r2SCAN predicts that SnAu3Ba3 [No. 12] has an energy above hull of 74 meV/atom, a cohesive energy of 3.55 eV/atom, a states at Fermi level of 0.52 per eV per atom, an unenhanced Sommerfeld coefficient of 8.54 mJ/(mol K²), a density of 8.18 g/cm³ and a formation energy with spin-orbit coupling of -0.741 eV/atom.

r2SCAN, harmonic gives ZrSi2 [Cmcm] a ratio of the lowest phonon gap's upper edge to its lower (1 if there is no gap) by r2SCAN of 1, a zero-point energy by r2SCAN of 47.9 meV per atom and a vibrational entropy at 298 K by r2SCAN of 68.1 J/(mol K).

PBEsol+DMFT predicts that B2 RuV [No. 221] (at 12 GPa) has an electronic heat capacity coefficient γ of 9.100 mJ/(mol K²).

r2SCAN+rVV10 predicts that MnNiZnTe3 [No. 11] has an energy above hull of 75 meV/atom, a cohesive energy of 3.29 eV/atom, a states at Fermi level of 0.36 per eV per atom, an unenhanced Sommerfeld coefficient of 5.04 mJ/(mol K²), a density of 6.36 g/cm³ and a formation energy with spin-orbit coupling of -0.357 eV/atom.

r2SCAN predicts that InAgY3 [No. 63] has an energy above hull of 42 meV/atom, a cohesive energy of 3.91 eV/atom, a states at Fermi level of 0.58 per eV per atom, an unenhanced Sommerfeld coefficient of 6.90 mJ/(mol K²) and a density of 6.00 g/cm³.

r2SCAN predicts that Ti2PaNa2S6 [No. 12] has an energy above hull of 22 meV/atom, a cohesive energy of 4.92 eV/atom, a states at Fermi level of 0.22 per eV per atom, an unenhanced Sommerfeld coefficient of 5.6 mJ/(mol K²), a density of 3.94 g/cm³ and a formation energy with spin-orbit coupling of -1.689 eV/atom.

r2SCAN gives Fe-Co-P glass (23 at.% Co and 11 at.% P, balance Fe) (remark: a learned potential made the glass; some cells are partly ordered) a vibrational entropy at 300 K of 3.45 k_B per atom and a zero-point energy of 38.6 meV/atom.

r2SCAN gives Pd6HfCa [No. 123] an energy above hull of 7 meV/atom, a cohesive energy of 4.86 eV/atom, a states at Fermi level of 0.41 per eV per atom, an unenhanced Sommerfeld coefficient of 7.68 mJ/(mol K²), a density of 10.81 g/cm³ and a formation energy with spin-orbit coupling of -0.724 eV/atom.

PBEsol+DMFT predicts that MoPO5 [C2/c] (at 2 GPa) has an electronic heat capacity coefficient γ of 29.960 mJ/(mol K²).

r2SCAN predicts that La8AgSn2 [C2/m] has an energy above hull of 42 meV/atom, a cohesive energy of 4.12 eV/atom, a states at Fermi level of 1.04 per eV per atom, an unenhanced Sommerfeld coefficient of 27.0 mJ/(mol K²), a density of 6.58 g/cm³ and a formation energy with spin-orbit coupling of -0.413 eV/atom.

PBEsol+DMFT gives Al2Fe3Ti [No. 123] an electronic heat capacity coefficient γ of 30.144 mJ/(mol K²).

PET-MAD, harmonic, on a structure that the potential relaxed and DFT didn't predicts that IrSiO4 [No. 4] has a ratio of the lowest phonon gap's upper edge to its lower (1 if there is no gap) by a learned potential of 1.02, a zero-point energy by a learned potential of 89.9 meV per atom and a vibrational entropy at 298 K by a learned potential of 90.6 J/(mol K).